InAs [Immm] by PBE+rVV10L → cell volume V (Z = 2) 93.65 Å³
W₂ReS₅Se [Cm] by r2SCAN+D3(BJ) → cell volume V (18 atoms) 330.0 Å³, volume per atom 18.34 Å³
Ag₄SeSO₈ [F222] by DFT-r2SCAN → cell volume V 795.8 Å³, number of atoms in the cell 56, volume per atom 14.21 Å³
LiCu2F5 [C2/c] by DFT-r2SCAN → cell volume V 345.3 Å³, number of formula units Z 4, volume per atom 10.79 Å³
Sc₂S₃ [Fddd] by MACE-MPA-0 (machine-learned potential) → cell volume V (80 atoms) 1709 Å³, volume per atom 21.36 Å³
MnSi₂ [P4/mmm] by DFT (LDA) → cell volume V 37.51 Å³, number of formula units Z 1
SiSSe [I2₁2₁2₁] by DFT-r2SCAN → cell volume V 292.5 Å³, number of atoms in the cell 12, volume per atom 24.38 Å³
RbNaPb₂As₂ [Cm] by DFT-r2SCAN → cell volume V 384.4 Å³, number of formula units Z 2
La12Ni6Pb [Im-3] by DFT-r2SCAN → cell volume V 1079 Å³, number of formula units Z 2
CsNa₂Bi [Pmmn] by HSE12s → cell volume V (Z = 2) 326.1 Å³
CoAg₃Au₃In₅ [P3m1] by DFT-r2SCAN (remark: doubtful: the run may have ended in a false, metastable or unconverged electronic or spin state) → cell volume V (Z = 1) 259.9 Å³, volume per atom 21.65 Å³
Mn2PdNi3 [P2/m] by DFT-PBEsol (remark: doubtful: it relaxed to a cell whose proportions differ from the given one's by over 8%) → cell volume V (Z = 1) 71.32 Å³, volume per atom 11.89 Å³
Pb₂SrCaTe₄ [P2/m] by DFT-PBEsol → cell volume V 270.9 Å³, number of formula units Z 1
Hf₃V₃Ag₄ [Amm2] by MACE-MPA-0 (machine-learned potential) → cell volume V (Z = 2) 354.9 Å³
Mn₂IrO₄ [P2/m] by SevenNet-0 (machine-learned potential) → cell volume V 83.22 Å³, number of atoms in the cell 7, volume per atom 11.89 Å³
Na₂HgSnSe₄ [I-4] by SevenNet-0 (machine-learned potential) → cell volume V 511.6 Å³, number of formula units Z 2
TiSi₅C₆ [P3m1] by PET-OMat-S (machine-learned potential) → cell volume V (Z = 1) 131.5 Å³, volume per atom 10.96 Å³
Nb2AuC [P63/mmc] by DFT-r2SCAN → cell volume V 119.7 Å³, number of formula units Z 2, volume per atom 14.96 Å³
AuCu3-type YPd₃ by DFT-r2SCAN → cell volume V (Z = 1) 68.68 Å³, volume per atom 17.17 Å³
Ba₂Mg(OH)₆ [P2₁/c] by DFT-r2SCAN → cell volume V 312.6 Å³, number of formula units Z 2
LaYAu2Ga2 [P-3m1] by DFT-r2SCAN → cell volume V 133.7 Å³, number of formula units Z 1
B2NAs [P-4m2] by DFT-PBEsol → cell volume V (Z = 1) 37.82 Å³
MnFe2O5 [Pnnm] by r2SCAN+U → cell volume V 401.0 Å³, number of atoms in the cell 32
C₂₄H₁₆Br₄Cu₂FeN₈ [P-1] by r2SCAN+rVV10 → cell volume V (55 atoms) 639.1 Å³